Calculated properties

* AgZnAl<sub>14</sub> [Amm2]: r2SCAN energy above the ground-state hull 36 meV/atom, E<sub>coh</sub> 3.39 eV per atom, total DOS at the Fermi energy 0.36 per eV per atom, band-structure Sommerfeld coefficient γ<sub>band</sub> 13.4 mJ/(mol K²), mass per unit volume 3.58 g/cm^3
* Cs<sub>3</sub>KHf<sub>2</sub>O<sub>6</sub> [Ama2]: r2SCAN, harmonic, at constant volume harmonic heat capacity C<sub>V</sub> at 298 K (r2SCAN) 256 J/(mol K)
* BaAlSiH [P3m1]: r2SCAN molar heat capacity at constant volume at 50 K 20.4 J/(mol K), molar heat capacity at constant volume at 100 K 42.0 J/(mol K), molar heat capacity at constant volume at 200 K 62.8 J/(mol K), molar heat capacity at constant volume at 298 K 73.2 J/(mol K), molar heat capacity at constant volume at 600 K 88.4 J/(mol K), molar heat capacity at constant volume at 1000 K 94.8 J/(mol K)
* Ti2MoS4Se2 [P-6m2]: PBEsol+DMFT electronic specific-heat coefficient γ 3.897 mJ/(mol K²)
* La<sub>2</sub>CoAg [Amm2]: r2SCAN energy above the ground-state hull 126 meV/atom, E<sub>coh</sub> 3.91 eV per atom, total DOS at the Fermi energy 0.67 per eV per atom, band-structure Sommerfeld coefficient γ<sub>band</sub> 6.28 mJ/(mol K²), mass per unit volume 7.06 g/cm^3
* Cu<sub>2</sub>MnTe<sub>2</sub> [F-43m]: r2SCAN vibrational entropy at 50 K 35.5 J/(mol K), vibrational entropy at 100 K 89.5 J/(mol K), vibrational entropy at 200 K 164.5 J/(mol K), vibrational entropy at 298 K 212.0 J/(mol K), vibrational entropy at 600 K 297.5 J/(mol K), vibrational entropy at 1000 K 361.0 J/(mol K)
* ZrMn<sub>2</sub> [P6<sub>3</sub>/mmc]: r2SCAN energy above the ground-state hull 0.0 meV/atom, E<sub>coh</sub> 4.22 eV per atom, total DOS at the Fermi energy 0.49 per eV per atom, band-structure Sommerfeld coefficient γ<sub>band</sub> 3.48 mJ/(mol K²), mass per unit volume 6.70 g/cm^3
* Rh<sub>3</sub>CuGa<sub>2</sub> [P-3m1]: r2SCAN energy above the ground-state hull 0.0 meV/atom, E<sub>coh</sub> 4.88 eV per atom, total DOS at the Fermi energy 0.44 per eV per atom, band-structure Sommerfeld coefficient γ<sub>band</sub> 6.24 mJ/(mol K²), mass per unit volume 10.73 g/cm^3
* beta-barium tetraborate (BaB4O7): r2SCAN molar heat capacity at constant volume at 50 K 16 J/(mol K), molar heat capacity at constant volume at 100 K 44 J/(mol K), molar heat capacity at constant volume at 200 K 106 J/(mol K), molar heat capacity at constant volume at 298 K 157 J/(mol K), molar heat capacity at constant volume at 600 K 242 J/(mol K), molar heat capacity at constant volume at 1000 K 276 J/(mol K)
* Mg<sub>2</sub>Cd<sub>3</sub>Se<sub>5</sub> [I-4m2]: PBEsol lowest zone-center optical phonon frequency (negative if imaginary) 35.42 cm-1, thermodynamic Grüneisen parameter γ<sub>th</sub> at room temperature 0.295, isobaric heat capacity at room temperature 236.5 J/(mol K), entropy (298.15 K) 399.0 J/(mol K)
* Ca<sub>2</sub>MgAu<sub>2</sub> [C2/m]: r2SCAN energy above the ground-state hull 42 meV/atom, E<sub>coh</sub> 3.25 eV per atom, total DOS at the Fermi energy 0.50 per eV per atom, band-structure Sommerfeld coefficient γ<sub>band</sub> 5.85 mJ/(mol K²), mass per unit volume 6.69 g/cm^3, formation energy with SOC -0.725 eV per atom
* Y<sub>3</sub>Sc<sub>2</sub>Zn<sub>3</sub> [Immm]: r2SCAN energy above the ground-state hull 29 meV/atom, E<sub>coh</sub> 3.39 eV per atom, total DOS at the Fermi energy 1.19 per eV per atom, band-structure Sommerfeld coefficient γ<sub>band</sub> 22.40 mJ/(mol K²), mass per unit volume 4.94 g/cm^3
* La<sub>2</sub>ScAu<sub>3</sub>Ge<sub>4</sub> [P-4m2]: r2SCAN energy above the ground-state hull 75 meV/atom, E<sub>coh</sub> 4.51 eV per atom, total DOS at the Fermi energy 0.23 per eV per atom, band-structure Sommerfeld coefficient γ<sub>band</sub> 5.4 mJ/(mol K²), mass per unit volume 9.26 g/cm^3, formation energy with SOC -0.766 eV per atom
* Pt<sub>3</sub>Cu<sub>2</sub>Zn [P-3m1]: r2SCAN energy above the ground-state hull 10 meV/atom, E<sub>coh</sub> 4.71 eV per atom, total DOS at the Fermi energy 0.29 per eV per atom, band-structure Sommerfeld coefficient γ<sub>band</sub> 4.14 mJ/(mol K²), mass per unit volume 15.84 g/cm^3, formation energy with SOC -0.306 eV per atom
* Ti<sub>4</sub>AsSiN<sub>2</sub> [P-6m2]: PBEsol+DMFT electronic specific-heat coefficient γ 9.408 mJ/(mol K²)
* Fe<sub>3</sub>Mo [Pm-3n]: PBEsol+DMFT electronic specific-heat coefficient γ 53.48 mJ/(mol K²)
* MnGa<sub>3</sub> [P4<sub>2</sub>/mnm]: PBEsol+DMFT electronic specific-heat coefficient γ 16.120 mJ/(mol K²)
* Cr<sub>2</sub>Rh<sub>9</sub>Cu [P4/mmm]: r2SCAN energy above the ground-state hull 19 meV/atom, E<sub>coh</sub> 5.07 eV per atom, total DOS at the Fermi energy 1.04 per eV per atom, band-structure Sommerfeld coefficient γ<sub>band</sub> 29.4 mJ/(mol K²), mass per unit volume 11.25 g/cm^3
* ThOs<sub>2</sub>Ge<sub>2</sub> [I4/mmm]: r2SCAN energy above the ground-state hull 11 meV/atom, E<sub>coh</sub> 6.48 eV per atom, total DOS at the Fermi energy 0.50 per eV per atom, band-structure Sommerfeld coefficient γ<sub>band</sub> 5.90 mJ/(mol K²), mass per unit volume 13.68 g/cm^3, formation energy with SOC -0.483 eV per atom
* YNi<sub>3</sub>As<sub>2</sub> [P-3m1]: r2SCAN energy above the ground-state hull 60 meV/atom, E<sub>coh</sub> 4.68 eV per atom, total DOS at the Fermi energy 0.54 per eV per atom, band-structure Sommerfeld coefficient γ<sub>band</sub> 7.68 mJ/(mol K²), mass per unit volume 7.74 g/cm^3
* Ni14PtAu [Amm2]: r2SCAN energy above the ground-state hull 79 meV/atom, E<sub>coh</sub> 4.58 eV per atom, total DOS at the Fermi energy 0.87 per eV per atom, band-structure Sommerfeld coefficient γ<sub>band</sub> 33.0 mJ/(mol K²), mass per unit volume 10.98 g/cm^3, formation energy with SOC 0.051 eV per atom
* Ti<sub>4</sub>Ni<sub>3</sub>Rh [R-3m]: r2SCAN energy above the ground-state hull 64 meV/atom, E<sub>coh</sub> 5.22 eV per atom, total DOS at the Fermi energy 1.07 per eV per atom, band-structure Sommerfeld coefficient γ<sub>band</sub> 20.24 mJ/(mol K²), mass per unit volume 7.11 g/cm^3
* Sc8IrIn2 [Immm]: r2SCAN energy above the ground-state hull 60 meV/atom, E<sub>coh</sub> 4.48 eV per atom, total DOS at the Fermi energy 0.67 per eV per atom, band-structure Sommerfeld coefficient γ<sub>band</sub> 17.4 mJ/(mol K²), mass per unit volume 5.24 g/cm^3, formation energy with SOC -0.467 eV per atom
* CoPd<sub>2</sub>PtS<sub>6</sub> [R-3]: PBEsol+DMFT electronic specific-heat coefficient γ 19.38 mJ/(mol K²)